| crystal | symmetry | theory | result |
|---|---|---|---|
| Rb2LiFeF6 | Fm-3m | r²SCAN+U | unit cell volume 551.6 Å³; number of formula units Z 4 |
| intermetallic Sr2AuCu | R3m | r²SCAN | cell volume V (hexagonal axes, Z = 3) 402.0 Å³; volume per atom 33.50 Å³ |
| orthorhombic acetic acid (C2H4O2) | - | r²SCAN+rVV10 | volume of the unit cell (Z = 4) 279.0 Å³; volume per atom 8.720 Å³ |
| ordered Mg0.75Hg0.25S0.25Se0.75 | Pm | MACE-MPA-0 (machine-learned potential) | cell volume 217.1 Å³; number of atoms in the cell 8 |
| Mg3La3TlGa2 | P-6 | PET-OMAD-S (machine-learned potential) | conventional cell volume 229.1 Å³; number of formula units Z 1; volume per atom 25.46 Å³ |
| As4SeS | Pc | r²SCAN+D3(BJ) | volume of the conventional unit cell 265.3 Å³; number of formula units Z 2; volume per atom 22.11 Å³ |
| intermetallic Zr3Mn | Immm | r²SCAN | conventional cell volume (Z = 2) 171.1 Å³ |
| rock-salt HfN | Fm-3m | r²SCAN | cell volume V (Z = 4) 91.80 Å³ |
| Ta2TiN3 | P-62c | r²SCAN | volume of the conventional unit cell (12 atoms) 132.3 Å³ |
| intermetallic CrIr2Ag | C2/m | r²SCAN | cell volume 2085 Å³; number of atoms in the cell 144 |
| Cd2Se2Te3Zn3 | Cm | PET-OMat-S (machine-learned potential) | cell volume V 592.2 Å³; number of formula units Z 2; volume per atom 29.61 Å³ |
| B2 MgAg | Pm-3m | SevenNet-0 (machine-learned potential) | volume of the conventional unit cell (2 atoms) 37.26 Å³ |
| CaGaSnH (calcium gallium tin hydride) | P3m1 | r²SCAN | volume of the conventional unit cell (4 atoms) 81.25 Å³ |
| Li5GaF8 | Cmmm | r²SCAN | volume of the conventional unit cell 272.7 Å³; number of atoms in the cell 28; volume per atom 9.740 Å³ |
| BaCu2GeS4 | I-42m | r²SCAN | volume of the conventional unit cell (Z = 2) 343.0 Å³ |
| intermetallic Co2NiAg | P21/m | EAM (force field) | unit cell volume (8 atoms) 103.1 Å³ |